DFT results

Within r2SCAN, ZrNi3Ga2 in P63/mmc is found to have a smallest principal value of the plasma frequency tensor of 2.05 eV, a ħω_p (largest principal component) of 4.13 eV, a ħω_p,a of 4.13 eV, a ħω_p,b of 4.13 eV, a c-axis plasma frequency of 2.05 eV and a root mean square Fermi velocity of 3.57 10⁵ m/s.